Simulation summary

| compound | symmetry | theory | remark | result |
|---|---|---|---|---|
| cubic cesium germanium triiodide | Pm-3m | GGA-PBE | - | volume of the unit cell (Z = 1) 221.2 Å³ |
| ZnCd2Te3 | P3m1 | GGA-PBE | - | cell volume 203.8 Å³; number of formula units Z 1 |
| ZrSeS | P3m1 | revPBE | it relaxed far from the starting structure | volume of the conventional unit cell 107.6 Å³; number of atoms in the cell 3; volume per atom 35.88 Å³ |
| M'-yttrium tantalate | P2/c | GGA-PBE | - | unit-cell volume 150.5 Å³; number of atoms in the cell 12 |
| chalcopyrite copper gallium telluride | I-42d | r²SCAN | - | volume of the unit cell (Z = 4) 437.0 Å³; volume per atom 27.31 Å³ |
| Hg6MgSe5Te2 | R3m | HSE | - | volume of the conventional unit cell (hexagonal axes) 1293 Å³; number of formula units Z 3 |
| Be2Ti3ScSi4 | Cm | r²SCAN | - | volume of the unit cell (Z = 2) 278.2 Å³; volume per atom 13.91 Å³ |
| Al2Ga5N5P2 | Cm | r²SCAN | - | cell volume (28 atoms) 373.7 Å³ |
| CaPbTeO6 | P312 | HSE | - | volume of the conventional unit cell 126.3 Å³; number of atoms in the cell 9 |
| AuBa2PF2 | P63/mmc | r²SCAN | - | volume of the unit cell 274.7 Å³; number of atoms in the cell 12 |
| Ag8Fe | I4/mmm | GGA-PBEsol | - | unit-cell volume 291.5 Å³; number of atoms in the cell 18; volume per atom 16.19 Å³ |
| scandium vanadate | P2/c | GGA-PBEsol | - | conventional cell volume 120.5 Å³; number of formula units Z 2; volume per atom 10.05 Å³ |
| Ag2CS3 | Cmc21 | r²SCAN | - | volume of the conventional unit cell 469.2 Å³; number of formula units Z 4 |
| PaP2O6F2 | P-3m1 | r2SCAN+rVV10 | - | volume of the unit cell 151.8 Å³; number of formula units Z 1; volume per atom 13.80 Å³ |
| Sc4Zr2Ge3C3 | C2/c | r²SCAN | - | conventional cell volume (Z = 4) 803.0 Å³ |
| Fe2RhO6B | Pm | r2SCAN+U | - | volume of the unit cell 210.2 Å³; number of formula units Z 2; volume per atom 10.51 Å³ |
| InAg2Mg | Fm-3m | r²SCAN | - | cell volume V (16 atoms) 299.5 Å³ |
| Pt2AgB | P-3m1 | HSE | - | cell volume (Z = 1) 57.70 Å³ |
| CdInO3H2F | Cm | r2SCAN+rVV10 | - | unit cell volume 186.2 Å³; number of formula units Z 2 |
| VTiO4 | I-4m2 | GGA-PBE | - | unit cell volume (12 atoms) 135.9 Å³; volume per atom 11.33 Å³ |
| Ga3Sr2 | Immm | r²SCAN | - | volume of the conventional unit cell 260.8 Å³; number of atoms in the cell 10 |
| zinc manganite | Fddd | r2SCAN+U | - | unit cell volume (Z = 8) 606.5 Å³; volume per atom 10.83 Å³ |
| ZnPt2Cu | I-4m2 | HSE03 | - | cell volume (Z = 2) 113.6 Å³; volume per atom 14.20 Å³ |
| α-sodium molybdate | - | vdW-DF-cx | - | volume of the conventional unit cell (56 atoms) 765.0 Å³ |
| MoNi6O12 | R-3 | PBE+U | - | unit cell volume (hexagonal axes, Z = 3) 580.8 Å³ |
| kieserite-type ZnSeO4·H2O | - | r²SCAN | - | cell volume (Z = 4) 385.6 Å³ |
| long-period superstructure epsilon-SnCu3 | - | vdW-DF2 | - | unit-cell volume 1362 Å³; number of atoms in the cell 80 |
| CuSrSeF | P4/nmm | r²SCAN | - | cell volume 145.1 Å³; number of formula units Z 2 |
| GaCa2SbO6 | C2/m | HSE | - | volume of the unit cell 229.8 Å³; number of formula units Z 2 |
| C17H14Cu2I2NP | P-1 | r2SCAN+rVV10 | - | unit-cell volume (74 atoms) 895.4 Å³ |
| Rb2MoCl6 | Fm-3m | MACE-MPA-0 (machine-learned potential) | - | volume of the unit cell 1113 Å³; number of atoms in the cell 36 |
| ScHF2 | P4/mmm | MS2 | - | volume of the conventional unit cell 63.34 Å³; number of formula units Z 1 |